PBE+D4 run on Ga₃N₂As (space group Imm2) finished: unit cell volume = 175.3 Å³, number of atoms in the cell = 12